Values from experiment

compound & method & volume of the conventional unit cell \\
\hline
LiNbO3 (R3c, 30 atoms per cell, hexagonal axes) & experiment & 318.2 Å³, or 10.61 Å³ per atom \\